Task: estimate the r2SCAN+rVV10 result for Rh$_4$Zn$_3$As (space group Im$\bar{3}$m, no. 229).
Answer: unit cell volume (Z = 2) 212.2 Å³ and volume per atom 13.26 Å³

Q: What does r2SCAN+rVV10 give for ZrGe (space group Pnma, no. 62)?
A: The volume of the unit cell is 149.2 Å³ and the number of atoms in the cell is 8.

Task: estimate the r2SCAN+rVV10 result for rock-salt RaSe.
Answer: unit cell volume (8 atoms) 315.1 Å³

Task: estimate the PET-OMat-S (machine-learned potential) result for ReRu$_9$ (space group P$\bar{6}$m2, no. 187).
Answer: unit cell volume 138.9 Å³, number of atoms in the cell 10 and volume per atom 13.89 Å³